MACE-MPA-0 (machine-learned potential) run on orthorhombic chromium orthovanadate finished: unit cell volume = 296.8 Å³, number of formula units Z = 4
DFT-r2SCAN run on AlVTa (Imma, no. 74) finished: unit cell volume (Z = 4) = 184.5 Å³